DFT results

non-crystalline Al2O3–Y2O3–K2O (77 mol% Al2O3, 12 mol% Y2O3, 11 mol% K2O) / r2SCAN+rVV10 (remark: a learned potential made the glass) / glass-limit thermal conductivity at 300 K from Cahill's formula: 1.2 W m⁻¹ K⁻¹ / Cahill minimum lattice thermal conductivity κ_min at high temperature: 1.5 W m⁻¹ K⁻¹ / longitudinal sound velocity: 6.92 km/s / transverse elastic wave velocity: 3.83 km/s
non-crystalline SiO2–MgO (76 mol% SiO2, 24 mol% MgO) / r2SCAN+rVV10 (remark: a learned potential made the glass) / glass-limit thermal conductivity at 300 K from Cahill's formula: 1.1 W m⁻¹ K⁻¹ / Cahill minimum lattice thermal conductivity κ_min at high temperature: 1.3 W m⁻¹ K⁻¹ / longitudinal sound velocity: 6.12 km/s / transverse elastic wave velocity: 3.53 km/s